Computed values

Crystal & Symmetry & Theory & Sommerfeld coefficient γ in r2SCAN [mJ/(mol K²)] \\
\hline
monoclinic Zr8C2N3 & C2/m, No. 12 & r²SCAN with the coupling to phonons & 21.29 \\
trigonal BiTh3Te2 & P-3m1, No. 164 & r²SCAN with the coupling to phonons & 9.08 \\